Calculated properties

Within DFT-r2SCAN, CaZn$_2$ intermetallic in Imma, no. 74 is found to have a unit cell volume of 247.3 Å³ and a number of formula units Z of 4.

Within DFT-r2SCAN, Ti$_3$Cu$_4$In$_2$ intermetallic in P$\bar{3}$m1, no. 164 is found to have a unit-cell volume of 137.3 Å³ and a number of atoms in the cell of 9.

Within DFT-r2SCAN, Pd$_3$Cu$_4$ intermetallic in R$\bar{3}$m, no. 166 is found to have a cell volume V (hexagonal axes) of 273.4 Å³, a number of atoms in the cell of 21 and a volume per atom of 13.02 Å³.

CsKLaBiSe$_4$ in P2/m, no. 10 was studied in mBEEF, where its conventional cell volume equals 274.0 Å³ and its number of formula units Z equals 1.

Within DFT-r2SCAN, LiRhBi2 in Cmcm is found to have a unit cell volume (16 atoms) of 372.6 Å³ and a volume per atom of 23.29 Å³.

Within MACE-MPA-0 (machine-learned potential), Sr$_2$CaSn$_3$O$_9$ (strontium calcium tin oxide) in Pm, no. 6 is found to have a volume of the unit cell (60 atoms) of 805.8 Å³.

Rh$_3$InPb$_2$ intermetallic in P6/mmm, no. 191 was studied in r²SCAN+rVV10, where its unit-cell volume equals 121.7 Å³ and its number of formula units Z equals 1.

Within SevenNet-0 (machine-learned potential), SrSnTi2O6 in Fm-3m is found to have a conventional cell volume of 491.7 Å³ and a number of atoms in the cell of 40.

Within r²SCAN+rVV10, InAlSb2 in P-4m2 is found to have a cell volume of 127.0 Å³ and a number of formula units Z of 1.

NaCd$_2$GaSeS$_3$ in Cm, no. 8 was studied in DFT-r2SCAN, where its unit-cell volume (16 atoms) equals 400.6 Å³.

Within EAM (force field), TiTa$_4$Mo$_5$ intermetallic in P4/mmm, no. 123 is found to have a cell volume V (10 atoms) of 166.4 Å³.

HgBH$_5$ in C2/c, no. 15 was studied in DFT-r2SCAN, where its volume of the unit cell equals 287.6 Å³ and its number of atoms in the cell equals 28.